Computed values

r2SCAN with HSE06 band edges gives a manganese dopant on an yttrium site in YAP (yttrium orthoaluminate) (in the growth that favours it most) a formation energy (charge +1, Fermi level at VBM) of 0.25 eV, a formation energy (charge -1, Fermi level at VBM) of 4.18 eV and a formation energy (charge -2, Fermi level at VBM) of 11.31 eV. r2SCAN+rVV10 with HSE06 band edges gives the hydrogen interstitial in ordered GaSb0.75As0.25 (space group P-43m) (in the growth that favours it most) (remark: further charges may be stable) a formation energy (charge +1, Fermi level at VBM) of 1.58 eV and a formation energy (charge -1, Fermi level at VBM) of 2.49 eV.